Computed values

Q: What does r²SCAN give for the titanium boride Ti3B2 (P4/mbm, no. 127)?
A: The lattice vibrational entropy at 50 K is 1.5 J/(mol K), the lattice vibrational entropy at 100 K is 14.0 J/(mol K), the lattice vibrational entropy at 200 K is 52.5 J/(mol K), the lattice vibrational entropy at 298 K is 88.0 J/(mol K), the lattice vibrational entropy at 600 K is 164.0 J/(mol K) and the lattice vibrational entropy at 1000 K is 225.0 J/(mol K).

Task: estimate the r2SCAN+U result for tavorite LiFe(SO4)F (P-1, no. 2).
Answer: lattice vibrational entropy at 50 K 11.2 J/(mol K), lattice vibrational entropy at 100 K 39.2 J/(mol K), lattice vibrational entropy at 200 K 98.4 J/(mol K), lattice vibrational entropy at 298 K 148.8 J/(mol K), lattice vibrational entropy at 600 K 259.2 J/(mol K) and lattice vibrational entropy at 1000 K 353.6 J/(mol K)

Task: estimate the r²SCAN result for the dysprosium technetium oxide Dy2Tc2O7 (Fd-3m, no. 227).
Answer: lattice vibrational entropy at 50 K 16 J/(mol K), lattice vibrational entropy at 100 K 58 J/(mol K), lattice vibrational entropy at 200 K 147 J/(mol K), lattice vibrational entropy at 298 K 224 J/(mol K), lattice vibrational entropy at 600 K 390 J/(mol K) and lattice vibrational entropy at 1000 K 524 J/(mol K)

Q: What does r2SCAN+U give for the barium yttrium iron oxide BaYFeO4 (Pnma, no. 62)?
A: The lattice vibrational entropy at 50 K is 10.5 J/(mol K), the lattice vibrational entropy at 100 K is 39.9 J/(mol K), the lattice vibrational entropy at 200 K is 105.0 J/(mol K), the lattice vibrational entropy at 298 K is 158.2 J/(mol K), the lattice vibrational entropy at 600 K is 267.4 J/(mol K) and the lattice vibrational entropy at 1000 K is 354.2 J/(mol K).

Task: estimate the r2SCAN+rVV10 result for TbAgTe2 (P-421m).
Answer: lattice vibrational entropy at 50 K 40.4 J/(mol K), lattice vibrational entropy at 100 K 90.8 J/(mol K), lattice vibrational entropy at 200 K 154.0 J/(mol K), lattice vibrational entropy at 298 K 192.4 J/(mol K), lattice vibrational entropy at 600 K 261.6 J/(mol K) and lattice vibrational entropy at 1000 K 312.4 J/(mol K)

Task: estimate the r²SCAN result for NaGdGeO4 (Pnma).
Answer: lattice vibrational entropy at 50 K 11.2 J/(mol K), lattice vibrational entropy at 100 K 41.3 J/(mol K), lattice vibrational entropy at 200 K 102.9 J/(mol K), lattice vibrational entropy at 298 K 152.6 J/(mol K), lattice vibrational entropy at 600 K 258.3 J/(mol K) and lattice vibrational entropy at 1000 K 343.7 J/(mol K)

Task: estimate the r²SCAN result for the strontium zinc arsenide SrZn2As2 (P-3m1, no. 164).
Answer: lattice vibrational entropy at 50 K 21.5 J/(mol K), lattice vibrational entropy at 100 K 69.0 J/(mol K), lattice vibrational entropy at 200 K 141.0 J/(mol K), lattice vibrational entropy at 298 K 187.5 J/(mol K), lattice vibrational entropy at 600 K 273.0 J/(mol K) and lattice vibrational entropy at 1000 K 336.0 J/(mol K)

Task: estimate the r2SCAN+rVV10 result for Sn2OF2 (C2/m, no. 12).
Answer: lattice vibrational entropy at 50 K 24.0 J/(mol K), lattice vibrational entropy at 100 K 61.5 J/(mol K), lattice vibrational entropy at 200 K 121.0 J/(mol K), lattice vibrational entropy at 298 K 163.0 J/(mol K), lattice vibrational entropy at 600 K 245.0 J/(mol K) and lattice vibrational entropy at 1000 K 307.0 J/(mol K)

Q: What does r²SCAN give for L10 PdZn?
A: The lattice vibrational entropy at 50 K is 7.2 J/(mol K), the lattice vibrational entropy at 100 K is 25.0 J/(mol K), the lattice vibrational entropy at 200 K is 53.2 J/(mol K), the lattice vibrational entropy at 298 K is 71.8 J/(mol K), the lattice vibrational entropy at 600 K is 105.8 J/(mol K) and the lattice vibrational entropy at 1000 K is 131.2 J/(mol K).

Task: estimate the r²SCAN result for HfZrON2 (I4mm).
Answer: lattice vibrational entropy at 50 K 7.5 J/(mol K), lattice vibrational entropy at 100 K 26.5 J/(mol K), lattice vibrational entropy at 200 K 66.5 J/(mol K), lattice vibrational entropy at 298 K 100.0 J/(mol K), lattice vibrational entropy at 600 K 173.5 J/(mol K) and lattice vibrational entropy at 1000 K 234.0 J/(mol K)

Task: estimate the r2SCAN+rVV10 result for the strontium calcium sulfide SrCaS2 (P4/nmm, no. 129).
Answer: lattice vibrational entropy at 50 K 8.4 J/(mol K), lattice vibrational entropy at 100 K 36.0 J/(mol K), lattice vibrational entropy at 200 K 87.6 J/(mol K), lattice vibrational entropy at 298 K 123.6 J/(mol K), lattice vibrational entropy at 600 K 190.8 J/(mol K) and lattice vibrational entropy at 1000 K 241.2 J/(mol K)

Q: What does r²SCAN give for the barium platinum arsenide BaPt4As6 (C2/c, no. 15)?
A: The lattice vibrational entropy at 50 K is 38 J/(mol K), the lattice vibrational entropy at 100 K is 125 J/(mol K), the lattice vibrational entropy at 200 K is 272 J/(mol K), the lattice vibrational entropy at 298 K is 371 J/(mol K), the lattice vibrational entropy at 600 K is 557 J/(mol K) and the lattice vibrational entropy at 1000 K is 695 J/(mol K).

Task: estimate the r2SCAN+rVV10 result for KFe(CO)3(CN)3 (R-3).
Answer: lattice vibrational entropy at 50 K 55 J/(mol K), lattice vibrational entropy at 100 K 126 J/(mol K), lattice vibrational entropy at 200 K 239 J/(mol K), lattice vibrational entropy at 298 K 329 J/(mol K), lattice vibrational entropy at 600 K 515 J/(mol K) and lattice vibrational entropy at 1000 K 671 J/(mol K)

Task: estimate the r2SCAN+rVV10 result for the copper indium aluminum telluride Cu2InAlTe4 (I-42m, no. 121).
Answer: lattice vibrational entropy at 50 K 53.6 J/(mol K), lattice vibrational entropy at 100 K 132.8 J/(mol K), lattice vibrational entropy at 200 K 246.4 J/(mol K), lattice vibrational entropy at 298 K 320.0 J/(mol K), lattice vibrational entropy at 600 K 456.0 J/(mol K) and lattice vibrational entropy at 1000 K 557.6 J/(mol K)

Task: estimate the r²SCAN result for the copper zirconium titanium oxide CuZrTiO5 (P212121, no. 19).
Answer: lattice vibrational entropy at 50 K 8.0 J/(mol K), lattice vibrational entropy at 100 K 33.6 J/(mol K), lattice vibrational entropy at 200 K 92.8 J/(mol K), lattice vibrational entropy at 298 K 147.2 J/(mol K), lattice vibrational entropy at 600 K 265.6 J/(mol K) and lattice vibrational entropy at 1000 K 363.2 J/(mol K)

Q: What does r2SCAN+rVV10 give for the tungsten molybdenum sulfide WMoS4 (P-3m1, no. 164)?
A: The lattice vibrational entropy at 50 K is 7.8 J/(mol K), the lattice vibrational entropy at 100 K is 29.4 J/(mol K), the lattice vibrational entropy at 200 K is 82.8 J/(mol K), the lattice vibrational entropy at 298 K is 129.0 J/(mol K), the lattice vibrational entropy at 600 K is 223.8 J/(mol K) and the lattice vibrational entropy at 1000 K is 298.2 J/(mol K).